Calculations on Si7Ge (P-43m) with PET-MAD-S 1.6 (machine-learned potential) yield a unit cell volume of 163.7 Å³ and a number of formula units Z of 1. With GGA-PBEsol, we obtain for cubic GeTa₃ (Pm3̄m, #221) a unit cell volume of 67.36 Å³ and a number of formula units Z of 1. Calculations on PbHg3SeTe3 (P4/mmm) with GGA-PBEsol yield a unit cell volume of 221.3 Å³ and a number of formula units Z of 1. With MACE-MPA-0 (machine-learned potential), we obtain for cubic Cu₂PtRh (Fm3̄m, #225) a unit cell volume (16 atoms) of 215.8 Å³. Calculations on monoclinic GeSn₃ (C2/c, #15) with MACE-MPA-0 (machine-learned potential) yield a unit cell volume of 417.9 Å³, a number of formula units Z of 4 and a volume per atom of 26.12 Å³. With SevenNet-0 (machine-learned potential), we obtain for VW2Pd12 (I4/m) a unit cell volume (30 atoms) of 456.1 Å³ and a volume per atom of 15.20 Å³. Calculations on tetragonal HfSe₂ (P4₂/nmc, #137) with MACE-MPA-0 (machine-learned potential) yield a unit cell volume of 144.3 Å³ and a number of atoms in the cell of 6. Calculations on hexagonal Be₉GaMg₂ (P6̄2m, #189) with PET-OMAD-S (machine-learned potential) yield a unit cell volume (12 atoms) of 131.2 Å³ and a volume per atom of 10.93 Å³. With r²SCAN0, we obtain for rhombohedral Cs₇F₄₈P₈Rb (R3̄, #148) a unit cell volume (hexagonal axes, 192 atoms) of 3147 Å³. Calculations on YC3N5 (Cm) with r²SCAN+rVV10 yield a unit cell volume (36 atoms) of 402.5 Å³. With vdW-DF, we obtain for hexagonal MnZn₃ (P6₃/mmc, #194) a unit cell volume of 117.5 Å³ and a number of formula units Z of 2. With r²SCAN+U, we obtain for FeCrO2 (R-3m) a unit cell volume (hexagonal axes, 12 atoms) of 136.7 Å³ and a volume per atom of 11.39 Å³. With optB86b-vdW, we obtain for tetragonal CuRh (P4/nmm, #129) a unit cell volume (4 atoms) of 51.35 Å³. Calculations on Mo (Im-3m) with r²SCAN yield a unit cell volume (2 atoms) of 31.30 Å³. With GGA-PBE, we obtain for trigonal AlIn₂NP₂ (P3m1, #156) a unit cell volume (Z = 1) of 126.6 Å³. Calculations on TaTe4 (P4/mcc) with GGA-PBE yield a unit cell volume (10 atoms) of 304.9 Å³ and a volume per atom of 30.49 Å³. Calculations on HgZn3STe3 (P3m1) with HSE12 yield a unit cell volume of 224.1 Å³ and a number of formula units Z of 1. With MACE-MPA-0 (machine-learned potential), we obtain for orthorhombic S₂Sn (Pbcn, #60) a unit cell volume of 274.7 Å³ and a number of formula units Z of 4. With r²SCAN, we obtain for monoclinic Ag₂GeO₆Sc₂ (C2/m, #12) a unit cell volume (22 atoms) of 308.2 Å³. Calculations on tetragonal Ag₂AsCuSe₄ (I4̄, #82) with r²SCAN+rVV10 yield a unit cell volume (Z = 2) of 383.2 Å³. Calculations on tetragonal CrV₇ (I4/mmm, #139) with r²SCAN+rVV10 yield a unit cell volume of 206.1 Å³, a number of formula units Z of 2 and a volume per atom of 12.88 Å³. Calculations on tetragonal H₂MgNa (P4/mmm, #123) with r²SCAN yield a unit cell volume (Z = 2) of 110.6 Å³. With r²SCAN+rVV10, we obtain for orthorhombic OSeZr (Pnma, #62) a unit cell volume (Z = 4) of 219.2 Å³ and a volume per atom of 18.27 Å³. With r²SCAN, we obtain for monoclinic LiN₃ (C2/m, #12) a unit cell volume (Z = 4) of 185.1 Å³ and a volume per atom of 11.57 Å³. Calculations on tetragonal In₂MnTe₄Ti (I4̄2m, #121) with PET-OMat-S (machine-learned potential) yield a unit cell volume (Z = 2) of 507.2 Å³ and a volume per atom of 31.70 Å³. With HSE, we obtain for tetragonal Bi₂Hf₂NiRu (I4̄2d, #122) a unit cell volume of 496.0 Å³ and a number of formula units Z of 4. Calculations on rhombohedral FNSc₂ (R3̄m, #166) with r²SCAN yield a unit cell volume (hexagonal axes, 12 atoms) of 147.8 Å³ and a volume per atom of 12.32 Å³. Calculations on trigonal Pt₃SnZn₂ (P3̄m1, #164) with r²SCAN yield a unit cell volume of 93.88 Å³ and a number of atoms in the cell of 6. With GGA-PBEsol, we obtain for rhombohedral Hf₂MgO₆Zn (R3, #146) a unit cell volume (hexagonal axes, 30 atoms) of 339.8 Å³. Calculations on MoCo2Rh (Amm2) with r²SCAN yield a unit cell volume of 201.3 Å³ and a number of atoms in the cell of 16. With PET-OMat-S (machine-learned potential), we obtain for hexagonal AlHPRb (P6₃mc, #186) a unit cell volume of 177.2 Å³ and a number of formula units Z of 2. Calculations on monoclinic CdInIr (C2/c, #15) with r²SCAN+rVV10 yield a unit cell volume (Z = 4) of 213.7 Å³.